Calculated properties

Calculations on a neutral Sc-on-Sn antisite in Sc2SnAs (space group R-3m, no. 166) (28-atom cell) with optB88-vdW yield an average DOS within approximately ±0.4 eV of the Fermi level of 0.620 states/eV per atom.
With optPBE-vdW, we obtain for CuPdAu2Ni2Sn4 (space group P3m1, no. 156) (2 + 2 superlattice) an average DOS within approximately ±0.4 eV of the Fermi level of 0.369 states/eV per atom.
With optB88-vdW, we obtain for Ti5MoN6 (space group P-62m, no. 189) (on the lattice of W5MoN6) an average DOS within approximately ±0.4 eV of the Fermi level of 0.527 states/eV per atom, an electron spin polarization in an energy window around EF of -3.01 % and a largest atomic spin magnetic moment of 0.638 μB.
With DFT-HSE06, we obtain for MoCo3NiSi7 (space group Pmm2, no. 25) an average DOS within approximately ±0.4 eV of the Fermi level of 0.190 states/eV per atom.
With DFT (LDA), we obtain for AgBi2F8 (space group C2/m) an average DOS within approximately ±0.4 eV of the Fermi level of 0.305 states/eV per atom.
Calculations on a substitutional In impurity at the Zn site (site 1 of 3) in YbZn11 (space group I41/amd, no. 141) (1 in 22) with OFR2 yield an average DOS within approximately ±0.4 eV of the Fermi level of 0.206 states/eV per atom.
Calculations on a substitutional Nb impurity at the Zr site (site 3 of 3) in ordered Zr0.625Ti0.375N (space group P4/mmm, no. 123) (20% Nb) with WC yield an average DOS within approximately ±0.4 eV of the Fermi level of 0.390 states/eV per atom.
Calculations on YSi2 (space group Fddd) with DFT-PBEsol yield an average DOS within approximately ±0.4 eV of the Fermi level of 0.432 states/eV per atom.
With vdW-DF-cx, we obtain for Pt substituting for Ru in NbRuCoAg (space group Pmmm) (25% Pt) an average DOS within approximately ±0.4 eV of the Fermi level of 0.742 states/eV per atom, a M_tot per cell of 0.936 μB and a largest atomic spin magnetic moment of 0.272 μB.
Calculations on 1T-TaS2 with HSEsol yield an average DOS within approximately ±0.4 eV of the Fermi level of 0.401 states/eV per atom.
Calculations on Pb2Bi2Te5 (space group P-3m1, no. 164) with DFT (LDA) yield an average DOS within approximately ±0.4 eV of the Fermi level of 0.402 states/eV per atom.
Calculations on a neutral Pd-on-Bi antisite in Pd9AgBi2 (space group P4/mmm, no. 123) (24-atom cell) with BLYP yield an average DOS within approximately ±0.4 eV of the Fermi level of 0.865 states/eV per atom.
Calculations on Ti2GaC (space group R3m, no. 160) with DFT-PBEsol yield an average DOS within approximately ±0.4 eV of the Fermi level of 0.413 states/eV per atom.
With DFT-r2SCAN, we obtain for a neutral Al vacancy (site 3 of 3) in Nb2MoAl3N6 (space group P3m1) (48-atom cell) an average DOS within approximately ±0.4 eV of the Fermi level of 0.418 states/eV per atom.
With DFT (LDA), we obtain for ordered InAs0.5P0.5 (space group Imma, no. 74) an average DOS within approximately ±0.4 eV of the Fermi level of 0.472 states/eV per atom.
Calculations on FePtCu3 (space group Cm, no. 8) with DFT-PBEsol yield an average DOS within approximately ±0.4 eV of the Fermi level of 0.551 states/eV per atom, an electron spin polarization in an energy window around EF of -36.93 % and a largest atomic spin magnetic moment of 2.678 μB.